- BaMnIrAs2 (space group I-4m2): LDA (remark: doubtful: it relaxed to a cell whose proportions differ from the given one's by over 8%; other calculations of this phase find no net moment) magnetic moment 0.59 μB per formula unit
- Ba3Ge4 (space group Immm): r2SCAN magnetic moment 0.00 μB per formula unit
- La2NbAg (space group Fm-3m): r2SCAN magnetic moment 0.00 μB per formula unit
- AlPO4 (space group R-3m): r2SCAN+rVV10 magnetic moment 0.00 μB per formula unit
- Ir4Co (space group I4/m): AM05 (remark: other calculations of this phase find no net moment) magnetic moment 1.41 μB per formula unit
- BaTm2O4 (space group Cmcm): r2SCAN (remark: 4f moments left out) magnetic moment 0.00 μB per formula unit
- Ag4FeF7 (space group F-43m): PBE+U magnetic moment 0.00 μB per formula unit
- TaTe (space group P4/nmm): r2SCAN+rVV10 magnetic moment 0.00 μB per formula unit